Within r2SCANh, monoclinic Hf4Cs2O9 (space group P21/m, no. 11) is found to have a total magnetic moment per formula unit of 0.00 μB.
Within HSE06 hybrid DFT, monoclinic Al4SrO7 (space group C2/c, no. 15) is found to have a total magnetic moment per formula unit of 0.00 μB.
Within r2SCAN meta-GGA, monoclinic Au5Cr (space group C2/m, no. 12) is found to have a total magnetic moment per formula unit of 0.00 μB.
rhombohedral VMgRbO4 (space group R3, no. 146) was studied in r2SCAN meta-GGA, where its total magnetic moment per formula unit equals 0.00 μB.
tetragonal SnRu3W5Ti (space group P4/nmm, no. 129) was studied in r2SCAN meta-GGA, where its total magnetic moment per formula unit equals 0.00 μB.
Within r2SCAN meta-GGA, orthorhombic LiH2AsO4 (space group Pna21, no. 33) is found to have a total magnetic moment per formula unit of 0.00 μB.
Within r2SCAN+U, trigonal Fe4SrBaO8 (space group P-31m, no. 162) is found to have a total magnetic moment per formula unit of 0.00 μB.
Within LDA+U, monoclinic C14H24N2NiO15P4 (space group C2/c, no. 15) (remark: another spin order may be lower) is found to have a total magnetic moment per formula unit of 2.00 μB.
ScZrVMn (space group Pmmm) was studied in PW91 (remark: not the ground state), where its total magnetic moment per formula unit equals 4.13 μB.
LiPbI3 (space group R-3) was studied in r2SCAN+rVV10, where its total magnetic moment per formula unit equals 0.00 μB.
W4FeB4 (space group Amm2) was studied in r2SCAN meta-GGA, where its total magnetic moment per formula unit equals 0.00 μB.
triclinic TcZr3Y11NaO24 (space group P1, no. 1) was studied in r2SCAN meta-GGA (remark: the magnetic order is undecided), where its total magnetic moment per formula unit equals 1.00 μB.
hexagonal Al3ZnMg3Si2 (space group P-62m, no. 189) was studied in r2SCAN meta-GGA, where its total magnetic moment per formula unit equals 0.00 μB.
AgCuF3 (space group Imma) was studied in r2SCAN meta-GGA, where its total magnetic moment per formula unit equals 1.0 μB.
rhombohedral AlGaSeS2 (space group R-3m, no. 166) was studied in optB86b-vdW, where its total magnetic moment per formula unit equals 0.00 μB.
Hf2PdH2 (space group I4/mmm) was studied in r2SCAN meta-GGA, where its total magnetic moment per formula unit equals 0.00 μB.